DFT results

NiWO4 in P2/c by r2SCAN meta-GGA (remark: the highest of several in any direction; with HSE06's ε∞) → ωLO(q → 0) 897 cm^-1